First-principles data

- Ba2AgAuO4 (C2/m): r²SCAN (remark: doubtful) hole effective mass (harmonic mean over directions) 1.444 m_0
- Sr2PdZrO6 (P21/c): r²SCAN elastic tensor component C44 72.8 GPa, elastic tensor component C55 73.8 GPa, elastic tensor component C66 99.1 GPa, elastic tensor component C15 -5.5 GPa, elastic tensor component C25 -3.5 GPa, elastic tensor component C35 8.7 GPa